Computed values

| Crystal | Space group | System | Method | Remark | Result |
|---|---|---|---|---|---|
| Y8BiAs3Te4 | #166 | - | r2SCAN+rVV10 | - | permittivity at 633 nm (ε1) 6.1; permittivity at 633 nm (ε2) 5.1 |
| MnRhZn2 | #225 | - | DFT (r2SCAN) | - | colour CIELAB (L*) 80; colour CIELAB (a*) 0.00; colour CIELAB (b*) -3; colour CIELAB (C*) 3 |
| Rb3TeS2 | #189 | - | r2SCAN+SOC | - | valence spin splitting 0.00 meV; conduction spin splitting 0.00 meV |
| C10H10N4 | #2 | - | hybrid DFT (HSE06) | - | calculated least direct gap 3.47 eV; calculated band gap with spin-orbit coupling 3.40 eV |
| NbMoTcS6 | #176 | - | r2SCAN+rVV10 | - | formation energy -1.04 eV per atom |
| HoBi2O4Cl | P4/mmm | at 300 K | DFT (r2SCAN) | - | lattice thermal conductivity (a) 9.4 W/(m K); lattice thermal conductivity (b) 9.4 W/(m K); lattice thermal conductivity (c) 1.2 W/(m K) |
| MoAs2O7 | #14 | - | r2SCAN+U+rVV10 | - | shear modulus 18.7 GPa; Young's modulus 46.5 GPa; Poisson ratio 0.25; density 4.27 g/cm³; hydrostatic bulk modulus 29.3 GPa; universal anisotropy index 2.4 |
| BaNiO2 | #63 | substitutional Cl on the O site (Cl_O) | hybrid DFT (HSE06) | - | transition level above valence band (+1/0) 1.24 eV; transition level below conduction band (+1/0) 1.44 eV; transition level above valence band (0/-1) 2.41 eV; transition level below conduction band (0/-1) 0.27 eV |
| NaVSi2O6 | C2/c | - | r2SCAN0 | in its own antiferromagnetic order | net magnetic moment 0.00 μB per atom |
| La2YSb3 | #71 | - | r2SCAN+rVV10 | - | volume 33.1 Å³ per atom |
| LaPd2Al2 | P4/nmm | - | DFT (PBEsol) | - | density of states within about 0.2 eV of the Fermi level 0.721 states/eV per atom |
| Ca2MnWO6 | #14 | - | r2SCAN+U | - | elastic constant (C46) -0.4 GPa |